Simulation summary

SevenNet-l3i5 (machine-learned potential) run on KMgAs (P4/nmm, no. 129) finished: volume of the unit cell (Z = 2) = 166.8 Å³